Q: What does r2SCAN+rVV10 give for monoclinic NiPt2Se6 (No. 12)?
A: The Re ε_r at 633 nm wavelength is 9.2 and the ε_2 at 633 nm is 18.